First-principles data

## Sr4PtO6 (space group R-3c)
r2SCAN meta-GGA results
⟨q_Bader⟩(Sr): 1.57 e
⟨q_Bader⟩(Pt): 1.39 e
⟨q_Bader⟩(O): -1.28 e